| Crystal | Symmetry | Method | Result |
|---|---|---|---|
| zinc-blende cadmium sulfide | F-43m | r²SCAN | unit cell volume 203.1 Å³; number of formula units Z 4; volume per atom 25.39 Å³ |
| tetragonal Co$_8$Ti | I4/mmm | SevenNet-0 (machine-learned potential) | unit cell volume (Z = 2) 199.8 Å³ |
| orthorhombic MgNa$_2$BrClI$_2$ | Immm | LDA | unit cell volume 410.4 Å³; number of formula units Z 2 |
| CdI2-type tin diselenide | - | optB86b-vdW | unit cell volume 78.69 Å³; number of formula units Z 1; volume per atom 26.23 Å³ |
| tetragonal Y$_2$S | P4/nmm | r2SCAN+rVV10 | unit cell volume (6 atoms) 153.7 Å³ |
| orthorhombic Ti$_2$SiGe$_3$ | Amm2 | r²SCAN | unit cell volume 186.9 Å³; number of atoms in the cell 12 |
| monoclinic Sn$_3$PtCa$_2$ | Cm | r²SCAN | unit cell volume (Z = 2) 302.8 Å³ |
| β-gallium selenide | P6$_3$/mmc | r2SCAN+rVV10 | unit cell volume 196.6 Å³; number of formula units Z 4 |
| GaAlBAs3 | Imm2 | PBEsol | unit cell volume (12 atoms) 233.5 Å³ |
| tetragonal Ag$_3$Sc$_2$ | I4/mmm | r²SCAN | unit cell volume (10 atoms) 191.4 Å³; volume per atom 19.14 Å³ |
| trigonal FeNaO$_6$I | P312 | MACE-MPA-0+D3(BJ) (machine-learned potential) | unit cell volume 114.2 Å³; number of formula units Z 1 |
| LuNi4Au | F-43m | r²SCAN | unit cell volume (Z = 4) 320.7 Å³ |
| trigonal Cu$_2$AgCo$_3$ | P3m1 | PBEsol | unit cell volume (6 atoms) 71.21 Å³ |
| rock-salt InN | Fm-3m | PBE | unit cell volume 106.1 Å³; number of formula units Z 4 |
| D022 NbPd3 | I4/mmm | PBE | unit cell volume 124.6 Å³; number of atoms in the cell 8 |
| pentlandite nonacobalt octasulfide | - | r²SCAN | unit cell volume (Z = 4) 919.4 Å³ |
| monoclinic YCCl | C2/m | PBE | unit cell volume (12 atoms) 265.0 Å³ |
| monoclinic Ni$_2$PtTiSi$_4$ | Pm | PBEsol | unit cell volume 108.5 Å³; number of formula units Z 1 |
| tetragonal ZnAu$_5$Sr | I-4m2 | HSE06 | unit cell volume 278.4 Å³; number of atoms in the cell 14 |
| L21 InAu$_2$Sc | - | PBEsol | unit cell volume (Z = 4) 298.9 Å³ |
| Mg4CoPt3Sb4 | P-43m | HISS | unit cell volume 237.2 Å³; number of formula units Z 1; volume per atom 19.76 Å³ |
| tetragonal LiKSe | P4/nmm | r²SCAN | unit cell volume (6 atoms) 146.2 Å³ |
| Hf3Pd3Cu2AuIn3 | Imm2 | PBEsol | unit cell volume 408.7 Å³; number of atoms in the cell 24 |
| orthorhombic ZnCu$_2$Pt$_6$ | Fmmm | PBEsol | unit cell volume 503.7 Å³; number of formula units Z 4 |